Computed values

At the r²SCAN+U level, LiCrBF6 (P-1, triclinic) shows a cell volume V (18 atoms) of 249.3 Å³.
At the PET-OMAD-S (machine-learned potential) level, Ga2AlIr2La2 (Cm, monoclinic) shows a cell volume V of 282.9 Å³ and a number of atoms in the cell of 14.
According to r2SCAN meta-GGA, Ta3ZrC4 (Pm-3m, cubic) has a cell volume V of 92.16 Å³, a number of formula units Z of 1 and a volume per atom of 11.52 Å³.
According to PET-MAD-S 1.6 (machine-learned potential), wurtzite InN (P63mc) has a cell volume V (Z = 2) of 62.18 Å³ and a volume per atom of 15.55 Å³.
According to DFT-LDA, GaYN2 (P-4m2, tetragonal) has a cell volume V of 56.93 Å³ and a number of formula units Z of 1.
At the PET-OMat-S (machine-learned potential) level, Cu3Sc3SiGe2 (P-62m, hexagonal) shows a cell volume V (9 atoms) of 144.7 Å³ and a volume per atom of 16.08 Å³.
At the r²SCAN+D3(BJ) level, Au2Zn4GeSi (P-6m2) shows a cell volume V of 133.3 Å³ and a number of atoms in the cell of 8.
At the PET-OMat-S (machine-learned potential) level, SnV2 (I4/mmm, tetragonal) shows a cell volume V of 95.80 Å³ and a number of formula units Z of 2.
At the SG4 level, Li2Ba2SbBi (P-6m2, hexagonal) shows a cell volume V (6 atoms) of 188.4 Å³.
At the HSE06 hybrid DFT level, stannite ZnCu2SiTe4 shows a cell volume V of 430.1 Å³ and a number of formula units Z of 2.
According to vdW-DF-cx, V3Ag4 (P6/mmm) has a cell volume V (7 atoms) of 105.9 Å³ and a volume per atom of 15.13 Å³.
At the r2SCAN meta-GGA level, mercury(II) metavanadate (Pbcn, orthorhombic) shows a cell volume V (36 atoms) of 410.0 Å³ and a volume per atom of 11.39 Å³.
According to PBE+U, Sn2Co3Eu (P6/mmm, hexagonal) has a cell volume V (Z = 3) of 328.3 Å³ and a volume per atom of 18.24 Å³.
At the r2SCAN meta-GGA level, AlGaY2C (P4/mmm, tetragonal) shows a cell volume V (5 atoms) of 96.40 Å³.
At the r2SCAN meta-GGA level, Cs2ThI4Br2 (I4/mmm) shows a cell volume V (Z = 2) of 846.2 Å³.
According to r2SCAN meta-GGA, MoAlB MAB phase (Cmcm) has a cell volume V of 139.1 Å³, a number of formula units Z of 4 and a volume per atom of 11.59 Å³.
At the HSE12+SOC level, AgPtCa6 (Amm2, orthorhombic) shows a cell volume V (16 atoms) of 535.5 Å³ and a volume per atom of 33.47 Å³.
At the r2SCAN meta-GGA level, RhCo3 (Pm-3m, cubic) shows a cell volume V (4 atoms) of 47.56 Å³ and a volume per atom of 11.89 Å³.
According to DFT-LDA, Pt2SeS (Fmmm, orthorhombic) has a cell volume V of 616.8 Å³ and a number of formula units Z of 8.
At the r2SCAN meta-GGA level, RuPtNiSi3 (R3m) shows a cell volume V (hexagonal axes, Z = 3) of 264.7 Å³.
At the r2SCAN meta-GGA level, titanium(IV) phosphide (R-3m, rhombohedral) shows a cell volume V (hexagonal axes) of 350.3 Å³ and a number of atoms in the cell of 21.
At the r2SCAN meta-GGA level, ZnPd2RuSc4 (R-3m, rhombohedral) shows a cell volume V (hexagonal axes, Z = 3) of 422.3 Å³.
At the r2SCAN meta-GGA level, HfY2O5 (Cmcm, orthorhombic) shows a cell volume V of 496.0 Å³ and a number of formula units Z of 4.
According to r2SCAN meta-GGA, Na3Sc2P3O12 (R32, rhombohedral) has a cell volume V (hexagonal axes, Z = 3) of 801.6 Å³.
According to r2SCAN meta-GGA, sodium cyanate (R3m, rhombohedral) has a cell volume V (hexagonal axes, 12 atoms) of 167.2 Å³.
At the r2SCAN meta-GGA level, EuIG (Ia-3d, cubic) shows a cell volume V (160 atoms) of 1944 Å³.
At the DFT (PBEsol) level, PdBaGe3 (Fmm2, orthorhombic) shows a cell volume V (20 atoms) of 422.7 Å³.
At the HSE06 hybrid DFT level, Cu3TlSe2 (C2/m, monoclinic) shows a cell volume V of 486.7 Å³ and a number of formula units Z of 4.
At the DFT (PBEsol) level, β-PbO2 (P42/mnm) shows a cell volume V (Z = 2) of 85.36 Å³.
According to r2SCAN meta-GGA, InPtRhLa (P-6m2, hexagonal) has a cell volume V (Z = 2) of 172.2 Å³.
At the DFT (PBEsol) level, IrRuGe (P6_3/mmc, hexagonal) shows a cell volume V (Z = 2) of 83.44 Å³.
According to optB88-vdW, Ni2Mo3O8 (P63mc) has a cell volume V of 285.5 Å³ and a number of formula units Z of 2.